DFT results

r2SCAN run on AuCuIn2Sb4 (gold copper indium antimonide) in #156 finished: density = 8.030 g/cm³, mean distance to the nearest neighbour = 2.848 Å, lattice constant a = 4.335 Å, lattice constant c = 12.42 Å, mean distance from the Sb site to its first shell of neighbours = 2.929 Å
PBEsol run on intermetallic FeCoSn2 in #10 finished: density = 8.72 g/cm³, energy above competing phases = 24 meV/atom, states at Fermi level = 0.73 per eV per atom
r2SCAN run on Hf3MoC4 in Cmmm finished: density = 11.91 g/cm³, energy above competing phases = 75 meV/atom, cohesive energy = 7.68 eV/atom, states at Fermi level = 0.37 per eV per atom
r2SCAN run on BaY4Ga2Te4 (barium yttrium gallium telluride) in #194 finished: density = 5.99 g/cm³, energy above competing phases = 68 meV/atom, cohesive energy = 4.45 eV/atom, states at Fermi level = 0.32 per eV per atom
r2SCAN run on Ni3Sn-type Ti3In finished: density = 5.97 g/cm³, energy above competing phases = 20 meV/atom, cohesive energy = 4.29 eV/atom
PBEsol run on CdTe (cadmium telluride) in #181 finished: density = 6.559 g/cm³, mean distance to the nearest neighbour = 2.838 Å, lattice constant a = 4.527 Å, lattice constant c = 10.27 Å, mean distance from the Cd site to its 4 nearest neighbours = 2.838 Å [experiment: CdTe (F-43m): density = 5.86 g/cm³ (300 K)]
r2SCAN run on Mg3Sb2 in P2/m finished: density = 3.73 g/cm³, energy above competing phases = 22 meV/atom, cohesive energy = 2.54 eV/atom [experiment: Mg3Sb2 (P-3m1): density = 4.088 g/cm³ (298 K)]
r2SCAN+rVV10 run on amorphous Ge50As16Se34 (remark: a learned potential made the glass) finished: density = 4.889 g/cm³, Young's modulus = 39.090 GPa, mean coordination = 3.163, mean bond length = 2.477 Å, formation energy = -0.031 eV/atom
r2SCAN+rVV10 run on a-Zr28.8Y5.5O65.8 (remark: a learned potential made the glass) finished: density = 5.50 g/cm³
HSE06 run on NaReO3 (sodium rhenium oxide) in #127 finished: density = 7.66 g/cm³
r2SCAN run on FeAlB (iron aluminum boride) in #63 finished: density = 5.16 g/cm³, energy above competing phases = 95 meV/atom, cohesive energy = 5.00 eV/atom, states at Fermi level = 0.23 per eV per atom
r2SCAN run on RhAl in P4/mmm finished: density = 8.170 g/cm³, mean distance to the nearest neighbour = 2.579 Å, lattice constant a = 2.977 Å, lattice constant c = 2.980 Å, mean distance from the Rh site to its 12 nearest neighbours = 2.711 Å [experiment: RhAl (Pm-3m): density = 8.1 g/cm³ (X-ray)]
r2SCAN+rVV10 run on amorphous Si84Sr16 oxynitride with 57% N (remark: a learned potential made the glass) finished: density = 3.162 g/cm³, Young's modulus = 140.815 GPa, mean coordination of the cations = 4.468, mean bond length = 1.953 Å, formation energy = -1.896 eV/atom
a learned potential run on a-Sr20.1Si15.2Sc5.7O59 finished: density = 3.710 g/cm³, number density = 65.956 atoms/nm³, mean coordination of the cations = 5.623
r2SCAN+rVV10 run on Pb5Bi4 in P21/m finished: density = 10.64 g/cm³, energy above competing phases = 33 meV/atom, cohesive energy = 2.82 eV/atom, states at Fermi level = 0.45 per eV per atom
r2SCAN+rVV10 run on ScHO in #186 finished: density = 3.49 g/cm³, energy above competing phases = 131 meV/atom, cohesive energy = 5.46 eV/atom